Calculated properties

At the SevenNet-0 (machine-learned potential) level, NiCu2Se3 [P-6m2] shows a unit cell volume (12 atoms) of 239.6 Å³.

According to r2SCAN, Ga2Al4O9 [P63cm] has a unit cell volume of 289.5 Å³ and a number of formula units Z of 2.

At the PBE level, OsMoB4 [P-6m2] shows a unit cell volume (6 atoms) of 55.68 Å³.

According to optB88-vdW, SnY2Se [R-3m] has a unit cell volume (hexagonal axes, 12 atoms) of 327.9 Å³.

At the r2SCAN level, Zn3Pt12V [P4/mmm] shows a unit cell volume (16 atoms) of 235.8 Å³ and a volume per atom of 14.74 Å³.

According to GFN1-xTB (tight binding), GaAlAs2 [Pmn21] has a unit cell volume of 182.4 Å³ and a number of formula units Z of 2.

At the AM05 level, B2 MgAu shows a unit cell volume of 34.82 Å³, a number of atoms in the cell of 2 and a volume per atom of 17.41 Å³.

According to r2SCAN, InCu4Sc [F-43m] has a unit cell volume (Z = 4) of 345.1 Å³.